| crystal | symmetry | method | remark | result | expt. |
|---|---|---|---|---|---|
| rock-salt EuS | Fm-3m | DFT-LDA | - | P-wave velocity 4.43 km s⁻¹; vT 2.68 km s⁻¹; θ_Debye 303 K | Debye temperature 205 K (NaCl type, diffraction, from X-ray Debye-Waller factors) |
| amorphous Si70B24Al6 oxynitride with 17% N | - | r²SCAN+rVV10 | a learned potential made the glass; the cells have voids | compressional wave velocity 6.47 km s⁻¹; transverse sound velocity vt 3.78 km s⁻¹ | - |
| amorphous Si0.65La0.3B0.05O1.443N0.255 | - | r²SCAN+rVV10 | a learned potential made the glass | compressional wave velocity 5.31 km s⁻¹; transverse sound velocity vt 2.98 km s⁻¹ | - |
| chalcopyrite copper indium sulfide | - | rev-vdW-DF2 | - | P-wave velocity 4.64 km s⁻¹; vT 2.28 km s⁻¹; θ_Debye 271 K | Debye temperature 264 K (bulk) |